DFT results

Formula & Symmetry & Method & Remark & Result \\
\hline
Pd-Co compound PdCo & P$\bar{3}$m1 & PET-OMat-S (machine-learned potential) & not the ground state & unit cell volume (Z = 2) 53.17 Å³ \\
silver(II) oxide (AgO) & P4$_2$/mmc & PBEsol & - & cell volume (Z = 2) 57.36 Å³ \\
AgZrGe$_2$O$_7$ & C2 & r2SCAN & - & unit-cell volume 293.5 Å³; number of atoms in the cell 22 \\
yttrium indium sulfide Y$_3$InS & Pnma & r2SCAN+rVV10 & - & volume of the conventional unit cell (Z = 4) 519.0 Å³ \\